Simulation summary

Compound; Space group; Method; Remark; Ionic contribution to the Pockels coefficient r23 [pm/V]; Ionic contribution to the Pockels coefficient r51 [pm/V]; Ionic contribution to the Pockels coefficient r13 [pm/V]; Ionic contribution to the Pockels coefficient r33 [pm/V]; Ionic contribution to the Pockels coefficient r42 [pm/V]
Sr3P4; #43; r²SCAN and r²SCAN+rVV10; signs depend on the cell's orientation; 0.05; 0.94; 0.56; 1.34; 1.39